Calculated properties

crystal, symmetry, case, functional, remark, result
F-43m ZnTe(110) on I-42d ZnSnSb2(110), -, -, r2SCAN+rVV10, not checked against measurements, valence offset (film less substrate) -0.68 eV; conduction offset (film less substrate) 0.85 eV
K2Au3, Immm, -, r²SCAN, -, net moment 0.00 μB per atom
La12In3Ga, P4/mmm, -, r²SCAN, -, volume 32.1 Å³ per atom
eta-Ti3NiAl2N, -, -, r²SCAN, -, field gradient Vzz (Ti) -2.64 ×10²¹ V/m²; field gradient's asymmetry (Ti) 0.48; quadrupole coupling size (Ti) 15.8 MHz; highest NQR line (Ti) 3.30 MHz; field gradient Vzz (Ni) -3.54 ×10²¹ V/m²; field gradient's asymmetry (Ni) 0.00
monoclinic germanium monoarsenide, C2/m, calculated at 600 K, r2SCAN+rVV10, -, median speed (heat carriers along the best direction) 1.9 km/s; median lifetime (heat carriers along the best direction) 16 ps
YLuCu2Te4, P2/m, -, GGA-PBEsol, -, volume 26.3 Å³ per atom
V3SCl7, Cm, -, r2SCAN+U+rVV10, -, nearest neighbours (V–S) 2.33 Å; nearest neighbours (V–Cl) 2.36 Å
Y3Pt8In, R3m, -, r²SCAN, -, "electrons per atom (filled shells, Y 4d) 2.0; band centre from the Fermi level (filled shells, Y 4d) -3.26 eV; electrons per atom (filled shells, Pt 5d) 8.9; band centre from the Fermi level (filled shells, Pt 5d) -3.58 eV; electrons per atom (filled shells, In 5s) 1.3; band centre from the Fermi level (filled shells, In 5s) -5.59 eV"
Tl3Ce3GeSe8, R-3m, -, r2SCAN+rVV10, -, states at Fermi level with spin-orbit coupling 0.94 per eV per atom
TlBr(100)/NdSF(001) heterojunction, -, -, r2SCAN+rVV10 with HSE06 band edges, 4f levels left out, valence offset (film less substrate) 1.27 eV; conduction offset (film less substrate) 1.07 eV
RbTi2Br9, P2/c, "bromine self-interstitial, chemical potentials set by the host's decomposition products", r2SCAN+rVV10 with HSE06 band edges, -, formation energy with Fermi level at valence band top (charge +1) 0.86 eV; formation energy with Fermi level at valence band top (charge 0) 2.62 eV; formation energy with Fermi level at valence band top (charge -1) 4.62 eV
RhCuZn3, Cmcm, -, r²SCAN, -, "electrons per atom (filled shells, Rh 4d) 8.9; band centre from the Fermi level (filled shells, Rh 4d) -2.43 eV; electrons per atom (filled shells, Cu 3d) 9.8; band centre from the Fermi level (filled shells, Cu 3d) -3.21 eV; electrons per atom (filled shells, Zn 3d) 10; band centre from the Fermi level (filled shells, Zn 3d) -7.62 eV"
Mg4MnPd5, P4/mmm, -, r²SCAN, -, energy of formation -0.67 eV per atom
Ca4P2Te, I-42d, -, HSE, -, electronic permittivity 7.34; refractive index 2.71; birefringence 0.016; reflectance below the gap 0.212; electronic polarisability 28.9 Å³ per formula unit
MgZn3Se4, I-42m, "vacancy on the zinc sublattice, defect at 4d (0, 0.5, 0.25), synthesis conditions under which it forms most readily", r2SCAN with HSE06 band edges, further charges may be stable, formation energy with Fermi level at valence band top (charge +2) 1.48 eV; formation energy with Fermi level at valence band top (charge 0) 2.37 eV; formation energy with Fermi level at valence band top (charge -1) 2.72 eV; formation energy with Fermi level at valence band top (charge -2) 4.04 eV
MgTiN2, Pnma, -, r²SCAN, -, "rms displacement at 298 K (Mg, a) 0.071 Å; rms displacement at 298 K (Mg, b) 0.060 Å; rms displacement at 298 K (Mg, c) 0.071 Å; rms displacement at 298 K (Ti, a) 0.056 Å; rms displacement at 298 K (Ti, b) 0.070 Å; rms displacement at 298 K (Ti, c) 0.057 Å"
Sr2AgInAs2H2, P-4m2, -, HSE, with a line 92% as strong at 747 cm⁻¹, frequency of the strongest infrared line in HSE06 813 cm⁻¹
Mg2ZnMoN4, I-42m, "(101) surface, ending in half a plane of Zn over N, from the bulk band edges", r²SCAN, -, surface electron affinity 3.08 eV
RbLiSb2Cl8, P-1, -, r2SCAN+rVV10, -, energy above hull 69 meV/atom; cohesive energy 2.97 eV/atom; density 2.96 g/cm³; formation energy with spin-orbit coupling -1.419 eV/atom
Na3NpSn2Te6, C2/m, -, r2SCAN+rVV10, -, mean Bader charge (Na) 0.85 e; mean Bader charge (Np) 1.69 e; mean Bader charge (Sn) 0.79 e; mean Bader charge (Te) -0.97 e
Cr2FeB2, Immm, -, r²SCAN, -, net moment 0.00 μB per atom
Ba14SrCa, P4/mmm, -, r²SCAN, -, nearest neighbours (Ba–Ca) 4.31 Å; nearest neighbours (Ba–Ba) 4.35 Å; nearest neighbours (Ba–Sr) 4.39 Å
RbFeScF6, C2, -, HSE, -, computed band gap 4.13 eV
ZnGa2Se4(100)/KMgF3(100) heterojunction, -, -, r2SCAN+rVV10 with HSE06 band edges, -, valence offset (film less substrate) 2.32 eV; conduction offset (film less substrate) -5.05 eV